PET-OMat-S (machine-learned potential) run on CoPd intermetallic (P-6m2, No. 187) finished: unit-cell volume (Z = 1) = 26.74 Å³
GGA-PBEsol run on Cs2PtBi2 intermetallic (Cmcm, No. 63) finished: unit-cell volume = 792.5 Å³, number of formula units Z = 4, volume per atom = 39.63 Å³
r2SCAN+D4 run on YBi3O4Cl4 (Pmm2, No. 25) finished: unit-cell volume = 221.5 Å³, number of formula units Z = 1, volume per atom = 18.46 Å³
r²SCAN run on Sr2Be3Sc2SiO10 (R3m) finished: unit-cell volume (hexagonal axes) = 590.8 Å³, number of atoms in the cell = 54
r²SCAN run on zirconium niobium nitride (ZrNbN2) (P-6m2, No. 187) finished: unit-cell volume = 45.17 Å³, number of formula units Z = 1
r²SCAN run on thallium nickel cobalt selenide (TlNiCoSe2) (I-4m2, No. 119) finished: unit-cell volume (10 atoms) = 205.0 Å³
DFT-LDA run on tin zinc sulfide (SnZnS2) (P4/mmm, No. 123) finished: unit-cell volume (4 atoms) = 70.59 Å³
GFN1-xTB (tight binding) run on Al2PAs (Pmn21, No. 31) finished: unit-cell volume (8 atoms) = 171.6 Å³, volume per atom = 21.45 Å³